At the r2SCAN level, hexagonal KZn(CO3)F in P-6c2, hexagonal shows an electron effective mass in the ab plane of 0.58 m_0 and an electron effective mass along c of 0.64 m_0.
According to r2SCAN shifted to the HSE06 gap, tetragonal Rb2KZn2F7 in I4/mmm, tetragonal has a threshold energy for direct absorption of 1 per micrometer of 8.14 eV, a calculated onset energy in excess of the band gap E_g of 1.54 eV, a threshold energy for direct absorption of 10 per micrometer of 8.47 eV, a direct-transition absorption coefficient α(589 nm) of 0.00 per μm and an ideal solar cell efficiency for a 0.5 μm thick absorber with direct absorption only of 0.0 %.